Formula & Symmetry & Functional & Result \\
\hline
Bi3Ti3O11 & Pn-3 & DFT (PBEsol) & volume of the conventional unit cell 790.2 Å³; number of atoms in the cell 68; volume per atom 11.62 Å³ \\
TiFe & Pm-3m & DFT (PBEsol) & cell volume 24.71 Å³; number of formula units Z 1; volume per atom 12.35 Å³ \\
K₂PtI₆O₁₈ & R3̄, rhombohedral & r2SCAN meta-GGA & cell volume (hexagonal axes) 1248 Å³; number of formula units Z 3 \\
Fe3Ir2 & I4/mmm & r2SCAN meta-GGA & volume of the unit cell 132.4 Å³; number of formula units Z 2 \\